Computed values

TiPo (P63/mmc) | r2SCAN+SOC | formation enthalpy 0.07 eV per atom
Al3Cu2 (P-3m1), T = 600 K | r2SCAN | 50% quantile of the κL-weighted phonon frequency distribution 81 1/cm | 90% quantile of the κL-weighted phonon frequency distribution 150 1/cm
film of TiGe2 on Si(001) | r2SCAN | γ_int 1.01 J/m²
Fe3Ni (R-3m), (02-21) surface, ending in Fe3Ni over Fe3Ni | r2SCAN | vacuum work function 4.85 eV